First-principles data

cubic perovskite PbHfO3
functional: PET-OMat-S (machine-learned potential)
unit cell volume: 71.62 Å³
number of formula units Z: 1

SiSb4Se7 (P-3m1)
functional: optB88-vdW
unit cell volume: 325.5 Å³
number of atoms in the cell: 12
volume per atom: 27.13 Å³